Calculated properties

r2SCAN+rVV10 gives C15H20O3 in P2_1 a shortest C–H distance of 1.09 Å, a shortest C–O distance of 1.21 Å and a dNN(C–C) of 1.34 Å.
DFT (r2SCAN) predicts that La2PtCuGe2 in P-6m2 has a shortest Cu–Ge distance of 2.48 Å, a shortest Pt–Ge distance of 2.48 Å and a shortest La–Ge distance of 3.26 Å.
DFT (r2SCAN) gives Tl2Mn3S6 in C2/m a shortest Mn–S distance of 2.41 Å and a shortest Tl–S distance of 3.14 Å.
DFT (r2SCAN) gives YScRhPd in F-43m a shortest Sc–Rh distance of 2.91 Å, a shortest Y–Pd distance of 2.91 Å and a shortest Y–Rh distance of 2.91 Å.
DFT (r2SCAN) predicts that Ti8Ni3Ru in P4/mmm has a shortest Ti–Ni distance of 2.61 Å and a shortest Ti–Ru distance of 2.63 Å.
DFT (r2SCAN) gives Pr2(CO3)3 in I2_13 a shortest C–O distance of 1.28 Å and a shortest Pr–O distance of 2.49 Å.
r2SCAN+rVV10 gives (O2)PdF5 in P1 a dNN(O–O) of 1.14 Å and a shortest Pd–F distance of 1.89 Å.
DFT (r2SCAN) gives CaYMg4 in F-43m a dNN(Mg–Mg) of 3.04 Å, a shortest Y–Mg distance of 3.58 Å and a shortest Ca–Mg distance of 3.59 Å.
DFT (r2SCAN) predicts that rock-salt NaF in Fm-3m has a shortest Na–F distance of 2.30 Å.
DFT (r2SCAN) gives Sr2Pt3Ge in R-3m a shortest Pt–Ge distance of 2.69 Å and a shortest Sr–Pt distance of 3.14 Å.
DFT (r2SCAN) gives La5Mg8Si8 in C2/m a dNN(Si–Si) of 2.42 Å, a shortest Mg–Si distance of 2.62 Å and a shortest La–Si distance of 3.08 Å.
DFT (r2SCAN) gives EuCr2B6 in Immm a dNN(B–B) of 1.77 Å, a shortest Cr–B distance of 2.12 Å and a shortest Eu–B distance of 2.83 Å.